First-principles data

Within r2SCAN+rVV10, GaSbO3 (space group R-3, No. 148) (T/K = 600) is found to have a κL of 9.0 W/(m·K), an isotope-pure lattice thermal conductivity (LTC) of 9.0 W/(m·K), a phonon thermal conductivity for a grain size of 100 nm of 4.9 W/(m·K), a phonon thermal diffusivity of 3.4 mm²/s, an isochoric volumetric heat capacity of 2.62 MJ/(m³ K) and a heat-capacity-weighted anharmonic phonon linewidth as a percentage of frequency of 3.1.
AuNb4 (space group Fmmm, No. 69) was studied in r2SCAN, where its Nb 4d electron count per atom (filled states) equals 4.3, its barycentre of the filled part of the Nb 4d band referenced to the Fermi energy equals -1.73 eV, its Au 5d electron count per atom (filled states) equals 9.6 and its barycentre of the filled part of the Au 5d band referenced to the Fermi energy equals -5.18 eV.
TcThAsN (space group P4/nmm, No. 129) was studied in r2SCAN, where its mean ε2 over 800–2500 nm (interband only, no Drude term) equals 8.9.
Ba8Ge19WSi12O72 (space group Pm, No. 6) was studied in r2SCAN, where its density ρ equals 4.53 g/cc, its E_hull (compound itself excluded from the hull) equals 38 meV per atom and its cohesive energy equals 5.63 eV atom⁻¹.
Within PBEsol, a (11-20)-oriented surface of TiCdTeO6 (space group P312, No. 149) (d_slab = 7.7 Å) is found to have a surface IP of 7.38 eV.
Ta on Li's site in Li5TaO5 (space group C2/m) (site 4i at 0.29 0 0.15) was studied in r2SCAN with HSE06 band edges (remark: further charges may be stable), where its PL FWHM (300 K, hole capture, initial charge +3) equals 0.73 eV.
Experiment gives Mg2SiO4 (forsterite, Pnma) a bulk modulus of 127.5 GPa (ultrasonic). Within r2SCAN, Mg2SiO4 (space group P-3m1, No. 164) is found to have an incompressibility of 125 GPa.
AsSeCl (space group C2/m, No. 12) was studied in optB88-vdW, where its frequency of the lowest Γ-point optical mode (negative values denote imaginary frequencies) equals 63.25 cm⁻¹.
clinopyroxene MgGeO3 (T/K = 300) was studied in r2SCAN, where its lattice thermal conductivity (κl) along [100] equals 11 W/(m·K), its κL,b equals 9.8 W/(m·K) and its c-axis phonon thermal conductivity kph equals 17 W/(m·K).
Sn3(P2O7)2 (space group P-1) was studied in r2SCAN+rVV10, where its 44 component of the elastic stiffness tensor in Voigt notation equals 19.9 GPa, its 55 component of the elastic stiffness tensor in Voigt notation equals 30.1 GPa, its 66 component of the elastic stiffness tensor in Voigt notation equals 42.2 GPa, its 14 component of the elastic stiffness tensor in Voigt notation equals 4.2 GPa, its 15 component of the elastic stiffness tensor in Voigt notation equals 5.9 GPa and its 16 component of the elastic stiffness tensor in Voigt notation equals -1.5 GPa.
Within r2SCAN+rVV10, TaN(11-20) [P-6m2] deposited on W2C(010) [Pbcn] is found to have a work of separation (WoS) of 4.89 J/m², a smallest cross-interface atomic separation of 2.03 Å and a contact potential across the interface of 0.15 eV.
In3CuCa2 (space group Cm, No. 8) was studied in r2SCAN, where its ε′(633 nm) equals -4.9 and its dielectric loss factor ε″ at 633 nm wavelength equals 24.